Crystal & Symmetry & Functional & Result \\
\hline
copper cadmium indium sulfide (CuCd2InS4) & Cm & HSE & volume of the unit cell 377.1 Å³; number of atoms in the cell 16 \\
ordered ZnSe0.5Te0.5 & R3m & r²SCAN & volume of the unit cell (hexagonal axes, 12 atoms) 304.5 Å³ \\
Mg7Mo8O30(O2) & C2 & r2SCAN+U & volume of the unit cell 1290 Å³; number of atoms in the cell 94 \\
AgInS2 & Ama2 & GGA-PBEsol & volume of the unit cell 766.2 Å³; number of atoms in the cell 32; volume per atom 23.94 Å³ \\